Simulation summary

| Crystal | Symmetry | Method | ω_upper/ω_lower of the lowest phonon gap (r2SCAN, 1 if none) | Zero-point energy (ZPE) calculated with r2SCAN [meV per atom] | r²SCAN-calculated S_vib at 298 K [J/(mol K)] |
|---|---|---|---|---|---|
| V2GaN | P63/mmc | r2SCAN, harmonic | 1.59 | 55.8 | 88.8 |